Simulation summary

Compound, Symmetry, Method, Volume [Å³ per atom]
Fe4Rh3, I4/mmm, DFT (r2SCAN), 13